## rhombohedral RbK4AuP2 (space group R-3m)
PBEsol results
conventional cell volume (hexagonal axes): 717.1 Å³
number of formula units Z: 3